Calculated properties

Calculations on Cs2Rb3IO6 (C2/m) with DFT-r2SCAN yield a mean atoms-in-molecules (AIM) charge on Cs of 0.83 e, a mean atoms-in-molecules (AIM) charge on Rb of 0.84 e, a mean atoms-in-molecules (AIM) charge on I of 3.51 e and a mean atoms-in-molecules (AIM) charge on O of -1.28 e.

With DFT-r2SCAN, we obtain for orthorhombic Ca2AuGe3 (Fddd, No. 70) a mean atoms-in-molecules (AIM) charge on Ca of 1.43 e, a mean atoms-in-molecules (AIM) charge on Au of -1.13 e and a mean atoms-in-molecules (AIM) charge on Ge of -0.58 e.

With r²SCAN+rVV10, we obtain for tetragonal C6H8FNO2 (P41, No. 76) a mean atoms-in-molecules (AIM) charge on C of 0.48 e, a mean atoms-in-molecules (AIM) charge on H of 0.12 e, a mean atoms-in-molecules (AIM) charge on O of -1.09 e, a mean atoms-in-molecules (AIM) charge on N of -0.99 e and a mean atoms-in-molecules (AIM) charge on F of -0.68 e.

With DFT-r2SCAN, we obtain for orthorhombic Sr3Zn3Al8 (Immm, No. 71) a mean atoms-in-molecules (AIM) charge on Sr of 1.26 e, a mean atoms-in-molecules (AIM) charge on Zn of -0.73 e and a mean atoms-in-molecules (AIM) charge on Al of -0.20 e.

With DFT-r2SCAN, we obtain for hexagonal Y2Re3Al (P63/mmc, No. 194) a mean atoms-in-molecules (AIM) charge on Y of 1.55 e, a mean atoms-in-molecules (AIM) charge on Re of -1.44 e and a mean atoms-in-molecules (AIM) charge on Al of 1.20 e.

Calculations on orthorhombic BaAu2Al4 (Pnma, No. 62) with DFT-r2SCAN yield a mean atoms-in-molecules (AIM) charge on Ba of 1.22 e, a mean atoms-in-molecules (AIM) charge on Au of -3.06 e and a mean atoms-in-molecules (AIM) charge on Al of 1.23 e.

Calculations on lacunar spinel GaMo4Se8 with DFT-r2SCAN yield a mean atoms-in-molecules (AIM) charge on Ga of 1.05 e, a mean atoms-in-molecules (AIM) charge on Mo of 1.05 e and a mean atoms-in-molecules (AIM) charge on Se of -0.66 e.

With r²SCAN+rVV10, we obtain for hexagonal CaAgBi (P63/mmc, No. 194) a mean atoms-in-molecules (AIM) charge on Ca of 1.43 e, a mean atoms-in-molecules (AIM) charge on Ag of -0.41 e and a mean atoms-in-molecules (AIM) charge on Bi of -1.01 e.

Calculations on cubic KCdF3 (Pm-3m) with DFT-r2SCAN yield a mean atoms-in-molecules (AIM) charge on K of 0.92 e, a mean atoms-in-molecules (AIM) charge on Cd of 1.49 e and a mean atoms-in-molecules (AIM) charge on F of -0.80 e.

With DFT-r2SCAN, we obtain for Li23Sr6 (Fm-3m) a mean atoms-in-molecules (AIM) charge on Li of 0.83 e and a mean atoms-in-molecules (AIM) charge on Sr of 0.93 e.

Calculations on trigonal RaPbTeO6 (P312, No. 149) with DFT-r2SCAN yield a mean atoms-in-molecules (AIM) charge on Ra of 1.75 e, a mean atoms-in-molecules (AIM) charge on Pb of 2.15 e, a mean atoms-in-molecules (AIM) charge on Te of 3.37 e and a mean atoms-in-molecules (AIM) charge on O of -1.21 e.

Calculations on Cs3USe4 (P2/c) with r²SCAN+rVV10 yield a mean atoms-in-molecules (AIM) charge on Cs of 0.78 e, a mean atoms-in-molecules (AIM) charge on U of 2.02 e and a mean atoms-in-molecules (AIM) charge on Se of -1.09 e.